formula, symmetry, method, transport EPC parameter in the minority spin channel
Sc3In, Pm-3m, DFT-PBEsol, 0.21